* Rb4Pd3Br10 (space group I4/mmm): r²SCAN+rVV10 energy above the convex hull 0.0 meV per atom, cohesion energy 3.03 eV per atom, D(E_F) 0.18 per eV per atom, band value of the electronic specific heat coefficient 7.3 mJ/(mol K²), density ρ 4.80 g cm⁻³
* AlMoNbTi (space group P4mm): r²SCAN energy above the convex hull 17 meV per atom, cohesion energy 5.40 eV per atom, D(E_F) 0.40 per eV per atom, band value of the electronic specific heat coefficient 3.76 mJ/(mol K²), density ρ 6.67 g cm⁻³; vs experiment: AlMoNbTi (bcc, Im-3m): density 6.5 g/cm³
* Mg9Y2Ba (space group R-3m): r²SCAN energy above the convex hull 11 meV per atom, cohesion energy 2.22 eV per atom, D(E_F) 0.77 per eV per atom, band value of the electronic specific heat coefficient 21.6 mJ/(mol K²), density ρ 2.69 g cm⁻³
* RuZr3B7 (space group Cmcm): r²SCAN energy above the convex hull 72 meV per atom, cohesion energy 6.93 eV per atom, D(E_F) 0.31 per eV per atom, band value of the electronic specific heat coefficient 8.0 mJ/(mol K²), density ρ 6.57 g cm⁻³
* La3Al2Sn4 (space group C2/m): r²SCAN energy above the convex hull 66 meV per atom, cohesion energy 4.19 eV per atom, D(E_F) 0.52 per eV per atom, band value of the electronic specific heat coefficient 10.98 mJ/(mol K²), density ρ 6.15 g cm⁻³, ΔH_f (incl. SOC) -0.636 eV per atom
* Ga4Pd3Ca2 (space group Fmmm): r²SCAN energy above the convex hull 117 meV per atom, cohesion energy 3.72 eV per atom, D(E_F) 0.41 per eV per atom, band value of the electronic specific heat coefficient 8.73 mJ/(mol K²), density ρ 6.61 g cm⁻³
* La2Pd2Pt6P (space group Amm2): r²SCAN energy above the convex hull 0.0 meV per atom, cohesion energy 5.84 eV per atom, D(E_F) 0.42 per eV per atom, band value of the electronic specific heat coefficient 10.9 mJ/(mol K²), density ρ 13.71 g cm⁻³, ΔH_f (incl. SOC) -0.943 eV per atom
* MgPdPt4 (space group P21/m): r²SCAN energy above the convex hull 53 meV per atom, cohesion energy 5.14 eV per atom, D(E_F) 1.03 per eV per atom, band value of the electronic specific heat coefficient 14.58 mJ/(mol K²), density ρ 16.53 g cm⁻³, ΔH_f (incl. SOC) -0.375 eV per atom
* Pd5S2 (space group C2/c): r²SCAN energy above the convex hull 59 meV per atom, cohesion energy 4.01 eV per atom, D(E_F) 0.54 per eV per atom, band value of the electronic specific heat coefficient 8.96 mJ/(mol K²), density ρ 9.28 g cm⁻³
* Pd2Ni7As2 (space group P-1): r²SCAN energy above the convex hull 115 meV per atom, cohesion energy 4.31 eV per atom, D(E_F) 0.69 per eV per atom, band value of the electronic specific heat coefficient 18.0 mJ/(mol K²), density ρ 9.57 g cm⁻³
* GaMgSr2 (space group P4/mmm): r²SCAN energy above the convex hull 70 meV per atom, cohesion energy 2.26 eV per atom, D(E_F) 0.66 per eV per atom, band value of the electronic specific heat coefficient 6.24 mJ/(mol K²), density ρ 3.42 g cm⁻³
* Sn2AgMgSr (space group I-4m2): r²SCAN energy above the convex hull 0.0 meV per atom, cohesion energy 3.05 eV per atom, D(E_F) 0.22 per eV per atom, band value of the electronic specific heat coefficient 2.60 mJ/(mol K²), density ρ 5.72 g cm⁻³, ΔH_f (incl. SOC) -0.469 eV per atom
* TlTh (space group Pbcm): r²SCAN energy above the convex hull 0.0 meV per atom, cohesion energy 4.27 eV per atom, D(E_F) 0.83 per eV per atom, band value of the electronic specific heat coefficient 3.90 mJ/(mol K²), density ρ 12.12 g cm⁻³, ΔH_f (incl. SOC) -0.319 eV per atom
* Cs2Ce2YS6 (space group C2/m): r²SCAN+rVV10 energy above the convex hull 16 meV per atom, cohesion energy 5.13 eV per atom, D(E_F) 0.95 per eV per atom, band value of the electronic specific heat coefficient 24.6 mJ/(mol K²), density ρ 3.87 g cm⁻³
* PdCo4S8 (space group C2/m): r²SCAN energy above the convex hull 70 meV per atom, cohesion energy 4.00 eV per atom, D(E_F) 0.24 per eV per atom, band value of the electronic specific heat coefficient 7.4 mJ/(mol K²), density ρ 4.81 g cm⁻³
* CuYFrS3 (space group Cmcm): r²SCAN+rVV10 energy above the convex hull 27 meV per atom, D(E_F) 0.36 per eV per atom, band value of the electronic specific heat coefficient 5.10 mJ/(mol K²), density ρ 4.88 g cm⁻³, ΔH_f (incl. SOC) -1.492 eV per atom
* Al2GaCu2 (space group Pmmn): r²SCAN energy above the convex hull 33 meV per atom, cohesion energy 3.72 eV per atom, D(E_F) 0.17 per eV per atom, band value of the electronic specific heat coefficient 2.05 mJ/(mol K²), density ρ 5.71 g cm⁻³
* La2Pt2Si (space group Immm): r²SCAN energy above the convex hull 133 meV per atom, cohesion energy 5.90 eV per atom, D(E_F) 0.45 per eV per atom, band value of the electronic specific heat coefficient 5.25 mJ/(mol K²), density ρ 10.37 g cm⁻³, ΔH_f (incl. SOC) -1.107 eV per atom
* LaZr2Ag (space group P4mm): r²SCAN energy above the convex hull 102 meV per atom, cohesion energy 4.58 eV per atom, D(E_F) 0.83 per eV per atom, band value of the electronic specific heat coefficient 7.80 mJ/(mol K²), density ρ 7.13 g cm⁻³
* NpPaCs2Se4 (space group P2/m): r²SCAN+rVV10 energy above the convex hull 9 meV per atom, cohesion energy 4.69 eV per atom, D(E_F) 0.34 per eV per atom, band value of the electronic specific heat coefficient 6.40 mJ/(mol K²), density ρ 6.61 g cm⁻³, ΔH_f (incl. SOC) -1.649 eV per atom
* AuY2Si2 (space group P4/mbm): r²SCAN energy above the convex hull 67 meV per atom, cohesion energy 5.04 eV per atom, D(E_F) 0.46 per eV per atom, band value of the electronic specific heat coefficient 5.40 mJ/(mol K²), density ρ 7.04 g cm⁻³, ΔH_f (incl. SOC) -0.855 eV per atom
* IrBa2SbN (space group P4/mmm): r²SCAN+rVV10 energy above the convex hull 70 meV per atom, cohesion energy 4.78 eV per atom, D(E_F) 0.30 per eV per atom, band value of the electronic specific heat coefficient 3.55 mJ/(mol K²), density ρ 7.34 g cm⁻³, ΔH_f (incl. SOC) -0.854 eV per atom
* Sn4Cu4Tm3 (space group Immm): r²SCAN (remark: 4f levels left out) energy above the convex hull 27 meV per atom, D(E_F) 0.19 per eV per atom, band value of the electronic specific heat coefficient 5.1 mJ/(mol K²), density ρ 9.35 g cm⁻³, ΔH_f (incl. SOC) -0.527 eV per atom
* Ga7Pt2Y3 (space group Cmmm): r²SCAN energy above the convex hull 32 meV per atom, cohesion energy 4.48 eV per atom, D(E_F) 0.36 per eV per atom, band value of the electronic specific heat coefficient 10.2 mJ/(mol K²), density ρ 8.18 g cm⁻³, ΔH_f (incl. SOC) -0.845 eV per atom
* In3Ag2RhY3 (space group P-62m): r²SCAN energy above the convex hull 12 meV per atom, cohesion energy 4.02 eV per atom, D(E_F) 0.64 per eV per atom, band value of the electronic specific heat coefficient 13.50 mJ/(mol K²), density ρ 7.63 g cm⁻³
* Ga4Ru2NiY (space group R-3m): r²SCAN energy above the convex hull 92 meV per atom, cohesion energy 4.55 eV per atom, D(E_F) 0.54 per eV per atom, band value of the electronic specific heat coefficient 10.24 mJ/(mol K²), density ρ 8.23 g cm⁻³
* Ni (space group R-3m): r²SCAN energy above the convex hull 20 meV per atom, cohesion energy 4.63 eV per atom, D(E_F) 0.88 per eV per atom, band value of the electronic specific heat coefficient 2.08 mJ/(mol K²), density ρ 9.23 g cm⁻³; vs experiment: Ni (Fm-3m): cohesive energy 4.44 eV per atom (extrapolated to 0 K), Sommerfeld coefficient 7.3 mJ/(mol K²) (approximate, below 5 K), density 8.91 g/cm³ (300 K, bulk)
* ReAcH9 (space group P63/mmc): r²SCAN energy above the convex hull 0.0 meV per atom, cohesion energy 3.19 eV per atom, D(E_F) 0.13 per eV per atom, band value of the electronic specific heat coefficient 3.4 mJ/(mol K²), density ρ 7.02 g cm⁻³, ΔH_f (incl. SOC) -0.265 eV per atom
* RuZr3N (space group Cmcm): r²SCAN energy above the convex hull 57 meV per atom, cohesion energy 6.69 eV per atom, D(E_F) 0.82 per eV per atom, band value of the electronic specific heat coefficient 9.65 mJ/(mol K²), density ρ 7.69 g cm⁻³
* La5Sn2O12 (space group C2/m): r²SCAN energy above the convex hull 64 meV per atom, cohesion energy 6.20 eV per atom, D(E_F) 0.52 per eV per atom, band value of the electronic specific heat coefficient 23.0 mJ/(mol K²), density ρ 6.19 g cm⁻³, ΔH_f (incl. SOC) -3.029 eV per atom
* SnCu4Ba2Ge3 (space group P-4m2): r²SCAN energy above the convex hull 83 meV per atom, cohesion energy 3.76 eV per atom, D(E_F) 0.45 per eV per atom, band value of the electronic specific heat coefficient 10.6 mJ/(mol K²), density ρ 6.92 g cm⁻³, ΔH_f (incl. SOC) -0.306 eV per atom
* SnCuThH (space group P-3m1): r²SCAN energy above the convex hull 0.0 meV per atom, cohesion energy 4.41 eV per atom, D(E_F) 0.06 per eV per atom, band value of the electronic specific heat coefficient 0.56 mJ/(mol K²), density ρ 9.54 g cm⁻³, ΔH_f (incl. SOC) -0.550 eV per atom